DFT results

r2SCAN predicts that SrAl2Se4 in Cccm has an atomic volume of 27.1 Å^3/atom.
r2SCAN predicts that Zr4Ru3Os in I4/mmm has a formation energy per atom of -0.70 eV/atom.
constrained RPA (on r2SCAN's bands without spin) gives K2AgF4 in P2_1/c (bands: r2scan) an on-site Coulomb repulsion U in the frontier d bands from constrained RPA of 5.0 eV, a frontier d-band interaction-to-bandwidth ratio U/W (cRPA) of 36.89 and a ratio of the intersite electron-transfer energy cost to the hopping-induced orbital broadening of 46.73.
PET-OMAD-S (machine-learned potential) predicts that Cu2As in P4/nmm has a formation energy per atom of 0.01 eV/atom.